Within PET-MAD-S 1.6 (machine-learned potential), Nb9AsO25 [P4/n, #85] (uniaxially strained by +1.5% along [110]) is found to have an atomic volume of 13.6 A^3/atom.
Within r²SCAN, Cs2CaNb2O7 [I4/mmm] is found to have an atomic volume of 16.0 A^3/atom.
TiCu3 [Pmmn, #59] was studied in r²SCAN, where its atomic volume equals 12.6 A^3/atom.
HfZr3W4N4 [I4mm, #107] was studied in GGA-PBEsol, where its atomic volume equals 13.2 A^3/atom.
Within r²SCAN, Hf2TaFe [P4/mmm, #123] is found to have an atomic volume of 17.8 A^3/atom.
Sc2Pd [Fd-3m] was studied in r²SCAN, where its atomic volume equals 20.1 A^3/atom.
LaTaSe3 [C2/m, #12] was studied in r²SCAN, where its atomic volume equals 24.4 A^3/atom.
Fe7InAl4 [P-3m1, #164] was studied in MACE-MPA-0 (machine-learned potential), where its atomic volume equals 13.0 A^3/atom.
Within GGA-PBEsol, In2Ga2PAs3 [P3m1, #156] (P = 4 GPa) is found to have an atomic volume of 23.4 A^3/atom.
Within TM, SrLaAl2Si2 [P-3m1, #164] is found to have an atomic volume of 23.1 A^3/atom.
Within GGA-PBEsol, TiNbCo2Cu2 [P-3m1, #164] is found to have an atomic volume of 12.5 A^3/atom.
Co2PtNiAlSi [I212121, #24] (-0.5% biaxial strain parallel to (100)) was studied in HSE, where its atomic volume equals 13.1 A^3/atom.
Within r²SCAN, Ba7Sb3N2 [I4/mmm] is found to have an atomic volume of 35.4 A^3/atom.
ErVS4 [I41/amd] was studied in r²SCAN, where its atomic volume equals 23.8 A^3/atom.
Ti3Sn [Pm-3n, #223] was studied in PET-OMat-S (machine-learned potential), where its atomic volume equals 18.1 A^3/atom.
Within LDA, Sn9Si [R3m, #160] (+1% biaxial strain parallel to (0001)) is found to have an atomic volume of 33.1 A^3/atom.